Computed values

1. Y4Ga2O9 in P21/c, interstitial H: r2SCAN with HSE06 band edges transition level above valence band (+1/-1) 3.45 eV, transition level below conduction band (+1/-1) 1.89 eV
2. TlAcMnSe3 in #11: r2SCAN+rVV10 nearest neighbours (Mn–Se) 2.50 Å, nearest neighbours (Ac–Se) 3.08 Å, nearest neighbours (Tl–Se) 3.24 Å